When Yb4SiSe3 (Pmmm) is calculated with PET-OMat-S (machine-learned potential), the conventional cell volume is 183.4 Å³ and the number of atoms in the cell is 8.

We ran DFT-PBEsol on tetragonal RuCuGa2 (#123) and found that its conventional cell volume (Z = 1) is 52.83 Å³.

When tetragonal Ti2HfIr2CoAl2 (#115) is calculated with DFT (r2SCAN), the conventional cell volume is 118.5 Å³ and the number of formula units Z is 1.

When trigonal KTlCaBr6 (#163) is calculated with r2SCAN+rVV10, the conventional cell volume is 630.0 Å³ and the number of formula units Z is 2.

We ran PET-OMAD-S (machine-learned potential) on TiSi3C4 (P3m1) and found that its conventional cell volume is 175.5 Å³ and its number of formula units Z is 2.

When cubic CuAl2O4 (#227) is calculated with DFT (r2SCAN), the conventional cell volume (56 atoms) is 525.9 Å³.

When Co2AgAl (Fmmm) is calculated with DFT (r2SCAN), the conventional cell volume is 214.4 Å³ and the number of formula units Z is 4.

When triclinic Tl2H2TeSe (#2) is calculated with HSE06+D3, the conventional cell volume is 342.6 Å³ and the number of atoms in the cell is 12.

When tetragonal InH2F (#123) is calculated with PET-OMat-S (machine-learned potential), the conventional cell volume (Z = 1) is 62.27 Å³ and the volume per atom is 15.57 Å³.

We ran DFT (r2SCAN) on tetragonal MnTaO4 (#109) and found that its conventional cell volume (24 atoms) is 267.4 Å³.

When TaPt2 (Fd-3m) is calculated with MACE-MPA-0 (machine-learned potential), the conventional cell volume is 393.9 Å³ and the number of formula units Z is 8.

We ran r2SCAN+rVV10 on CsPt2In3 (P4/nmm) and found that its conventional cell volume (Z = 2) is 311.3 Å³.

When Hf2ZrO (Cc) is calculated with HISS, the conventional cell volume is 278.6 Å³ and the number of formula units Z is 4.

We ran rSCAN on trigonal LaYO3 (#156) and found that its conventional cell volume is 74.63 Å³ and its number of atoms in the cell is 5.

When cubic HfCu3 (#221) is calculated with DFT-PBEsol, the conventional cell volume is 56.89 Å³, the number of atoms in the cell is 4 and the volume per atom is 14.22 Å³.

We ran DFT-PBEsol on rhombohedral Li8WO6 (#148) and found that its conventional cell volume (hexagonal axes) is 382.1 Å³ and its number of atoms in the cell is 45.